At the r²SCAN shifted to the HSE06 gap level, rhombohedral Cs2 O12 Pa3 Pt1 [R-3m] shows a calculated onset–gap separation (E_onset − E_gap) of 0.11 eV, a direct absorption onset at α = 10 μm⁻¹ of 1.20 eV, a direct absorption coefficient at 589 nm of 28 per μm and a maximum theoretical PV efficiency for a 0.5-micrometer-thick absorber (direct absorption only) of 22.6 %.
According to r²SCAN+rVV10 shifted to the HSE06 gap, Cs2KScAs2 [Ibam] has a calculated onset–gap separation (E_onset − E_gap) of 0.02 eV, a direct absorption onset at α = 10 μm⁻¹ of 2.63 eV, a direct absorption coefficient at 589 nm of 3.0 per μm and a maximum theoretical PV efficiency for a 0.5-micrometer-thick absorber (direct absorption only) of 24.2 %.
At the r²SCAN shifted to the HSE06 gap level, monoclinic La2 N6 Sr3 U1 [C2/m] shows a calculated onset–gap separation (E_onset − E_gap) of 0.32 eV, a direct absorption onset at α = 10 μm⁻¹ of 2.62 eV, a direct absorption coefficient at 589 nm of 0.00 per μm and a maximum theoretical PV efficiency for a 0.5-micrometer-thick absorber (direct absorption only) of 13.9 %.
According to r²SCAN+rVV10 shifted to the HSE06 gap, monoclinic Ni1 S3 Sb1 Tl1 [P2_1/m] has a calculated onset–gap separation (E_onset − E_gap) of 0.07 eV, a direct absorption onset at α = 10 μm⁻¹ of 0.87 eV, a direct absorption coefficient at 589 nm of 23 per μm and a maximum theoretical PV efficiency for a 0.5-micrometer-thick absorber (direct absorption only) of 23.3 %.